According to r²SCAN, SbOCl (C2/m, monoclinic) has a formation enthalpy of -1.28 eV atom⁻¹. Experimentally, SbOCl (P21/c) has a formation enthalpy of -374 kJ/mol (single crystal, 298 K).

According to a learned potential, Reuss's bound at 300 K, on a structure that the potential relaxed and DFT didn't, YBe4Al4P8 (P-3m1) has a MLFF Reuss bound on the bulk modulus at T = 300 K of 89.7 GPa.

According to r²SCAN, Tl4Ca3O9 (C2/m) has a bulk modulus K of 122 GPa.

At the r²SCAN level, TiMnGe (P-62m, hexagonal) shows a volumetric mass density of 6.37 g cm⁻³, an energy relative to competing phases of -100 meV per atom, an E_coh of 4.51 eV atom⁻¹ and a DOS at EF of 0.36 per eV per atom.